Formula & Symmetry & Functional & Result \\
\hline
Ca2MoN3 & P-1 & r2SCAN & cell volume (Z = 2) 180.7 Å³ \\
NaAc3GeS3 & Pm-3m & r2SCAN & cell volume V 239.9 Å³; number of atoms in the cell 8; volume per atom 29.99 Å³ \\
InAlSb2 & R3m & PBE & unit cell volume (hexagonal axes) 397.6 Å³; number of formula units Z 3; volume per atom 33.13 Å³ \\
ordered Mg0.5Zn0.5GaAlO4 & Imm2 & r²SCAN+D4 & cell volume (28 atoms) 275.0 Å³ \\
KNaAu4 & P63mc & PET-MAD-S 1.6 (machine-learned potential) & conventional cell volume (12 atoms) 259.8 Å³ \\
chalcopyrite Ga0.5Al0.5P & - & PBE & unit cell volume (16 atoms) 337.8 Å³; volume per atom 21.11 Å³ \\
SrMgH4 & Cmc21 & HSE06 & unit cell volume (24 atoms) 297.6 Å³; volume per atom 12.40 Å³ \\
Ni7Al & Fm-3m & r2SCAN & unit cell volume 344.0 Å³; number of formula units Z 4; volume per atom 10.75 Å³ \\
TiRhGe & P63/mmc & PBEsol & cell volume (6 atoms) 86.10 Å³ \\
CaAgSeCl & R-3m & HSE06+D3 & volume of the unit cell (hexagonal axes) 593.8 Å³; number of formula units Z 6 \\
Sn2O3 (tin sesquioxide) & R-3 & r²SCAN+rVV10 & cell volume V (hexagonal axes) 502.7 Å³; number of formula units Z 6; volume per atom 16.76 Å³ \\
PbHgSnS3 & P3m1 & vdW-DF2 & volume of the conventional unit cell (6 atoms) 162.6 Å³ \\